Simulation summary

Within r2SCAN meta-GGA, Co3Ni4 in Cmcm is found to have a total magnetic moment of 8.59 μB per formula unit.

SrFe5O8 in P4/m was studied in PBE+U, where its total magnetic moment equals 0.00 μB per formula unit.

Within r²SCAN+rVV10, LaAuBi in P63/mmc is found to have a total magnetic moment of 0.00 μB per formula unit.

LaYCoAlO6 in Pc was studied in r2SCAN meta-GGA, where its total magnetic moment equals 0.00 μB per formula unit.

Within r2SCAN meta-GGA, NaYF4 in I41/amd is found to have a total magnetic moment of 0.00 μB per formula unit.

SrPbAlNbO6 in F-43m was studied in r2SCAN meta-GGA, where its total magnetic moment equals 0.00 μB per formula unit.

FeCo2Pd in P4mm was studied in PW91 (remark: another spin order may be lower), where its total magnetic moment equals 6.63 μB per formula unit.

GaCrO4 in Cmcm was studied in HSE06 hybrid DFT, where its total magnetic moment equals 0.00 μB per formula unit.

BaLa2Mn6Si6 in I4/mmm was studied in r2SCAN meta-GGA, where its total magnetic moment equals 0.00 μB per formula unit.

MnCo2Zn2 in R-3m was studied in r2SCAN meta-GGA, where its total magnetic moment equals 6.12 μB per formula unit.

Within r²SCAN+rVV10, Ni2BiS in I4/mmm is found to have a total magnetic moment of 0.00 μB per formula unit.

Within MS2, Pb2FeTaO6 in Pmm2 (remark: not the ground state) is found to have a total magnetic moment of 4.93 μB per formula unit.